DFT results

Ti4V3Co5 in Amm2 by r²SCAN → DOS(EF) 0.94 per eV per atom
MgAgInSn in #8 by r²SCAN → DOS(EF) 0.31 per eV per atom
Mo2RuPd in #139 by r²SCAN → DOS(EF) 0.51 per eV per atom
ordered Y3GeSe1.5S0.5 in #12 by r²SCAN → DOS(EF) 0.27 per eV per atom
BaAgAu2Ga2 in #164 by r²SCAN → DOS(EF) 0.39 per eV per atom
PaHSeBr in #160 by r²SCAN+rVV10 → DOS(EF) 0.44 per eV per atom
Ba3Pd4In4 in #71 by r²SCAN → DOS(EF) 0.39 per eV per atom
VRh5Pt6 in #71 by r²SCAN → DOS(EF) 1.20 per eV per atom
TaNiSe3 in P21/m by r²SCAN+rVV10 → DOS(EF) 0.40 per eV per atom
Li2Pd3Ge in #164 by r²SCAN → DOS(EF) 0.54 per eV per atom
Ba8IrPt3 in R-3m by r²SCAN+rVV10 → DOS(EF) 0.47 per eV per atom
Pt8InGa2 in #12 by r²SCAN → DOS(EF) 0.57 per eV per atom
Ca3Cu6Sn5 in #71 by r²SCAN → DOS(EF) 0.36 per eV per atom
Ti4TaIn3 in I4/mmm by r²SCAN → DOS(EF) 0.42 per eV per atom
TiTaB4 in #71 by r²SCAN → DOS(EF) 0.23 per eV per atom
Ca2IrGa7 in P-4m2 by r²SCAN → DOS(EF) 0.35 per eV per atom